First-principles data

When Ni2Li in Fd-3m is calculated with SevenNet-0 (machine-learned potential) (remark: without LO-TO splitting), the ω_max(Γ) is 368 cm-1.
We ran N12 on AgZrGe in P4/nmm and found that its formation energy is -0.57 eV atom⁻¹.